Computed values

Formula	Symmetry	System	Method	Remark	Result
Y3PdAl2	P4/mmm	-	r2SCAN meta-GGA	-	intensity reflection coefficient at 450 nm 52 %; intensity reflection coefficient at 550 nm 57 %; intensity reflection coefficient at 633 nm 58 %; intensity reflection coefficient at 650 nm 58 %
MgGaAlSnAs4	Pc	-	HSE06 hybrid DFT	-	theoretical bandgap 1.4 eV
Na4PoS	I41/amd	-	r2SCAN+rVV10	-	valence-band separation Ev1 − Ev2 0.00 eV
Sr5PdAu2	I4/mcm	-	r2SCAN meta-GGA	-	ΔHf -0.6 eV atom⁻¹
ScNiRhGa	F-43m	-	r2SCAN meta-GGA	-	unscreened plasma energy of the conduction electrons 4.93 eV; lowest plasmon energy ħω_pl 14.60 eV; plasmonic quality factor −ε1/ε2 at 633 nm 0.00; fraction of incident sunlight absorbed by an opaque specimen 46 %; luminous transmittance of a 10 nm thick film 34 %; mean imaginary part of the interband dielectric function from 800 to 2500 nm 22
argyrodite-type Ag7AsS6	-	based on the r2SCAN crystal structure	r2SCAN0	-	theoretical minimum direct energy gap 2.35 eV
TlThCl5	Immm	-	r2SCAN+rVV10	-	distance to the convex hull 151 meV per atom; cohesive energy Ec 4.26 eV atom⁻¹; density 3.64 g cm⁻³; ΔHf (incl. SOC) -2.048 eV atom⁻¹
trigonal MgI2(0001)/orthorhombic Ag2BaSnS4(010) stack, fit 2	-	-	r2SCAN+rVV10 with HSE06 band edges	-	valence band discontinuity ΔEv (positive if higher in the film) -1.28 eV; conduction band discontinuity ΔEc (positive if higher in the film) 1.53 eV
Ca4NiCu	C2/c	-	r2SCAN meta-GGA	-	net spin moment 0.0 Bohr magnetons per atom
Fm-3m Ag(111) on Fm-3m BaTe(100)	-	-	r2SCAN+rVV10	this method failed a lab check: work of separation	work per unit area to separate the interface into two free surfaces 0.792 J m⁻²
CaV2As2	I4/mmm	-	r2SCAN meta-GGA	-	average atomic basin volume of calcium from Bader analysis 14.2 Å3; average atomic basin volume of vanadium from Bader analysis 12.6 Å3; average atomic basin volume of arsenic from Bader analysis 28.0 Å3
IrSF	P3m1	-	r2SCAN with spin–orbit coupling	The undoped crystal's own electrons and holes change the coefficient by 10 μV/K or more up to 10¹⁸ per cm³ at 900 K, and the second set's often at heavier doping and lower temperature too. Those values hang on the gap, and on giving electrons and holes the same relaxation time. r2SCAN usually makes a gap too narrow. HSE06 gives these bands a gap of 1.90 eV	intrinsic S at 600 K 86 μV K⁻¹; intrinsic S at 900 K 22 μV K⁻¹